First-principles data

C14H11N5 [P-1] was studied in DFT-HSE06, where its calculated band-gap energy equals 3.69 eV.